Calculated properties

DFT-r2SCAN predicts that Eu₃Pd₄P₄ [Pmmm] has a conventional cell volume (11 atoms) of 208.7 Å³.
DFT-r2SCAN predicts that CaRhAs₂ [Cmcm] has a conventional cell volume (Z = 4) of 320.3 Å³.
r²SCAN+rVV10 predicts that BaSiP₂ [C2/c] has a unit cell volume of 397.3 Å³ and a number of atoms in the cell of 16.
r²SCAN+U predicts that CsNpSbO₆ [Imma] has a volume of the unit cell (Z = 4) of 613.4 Å³.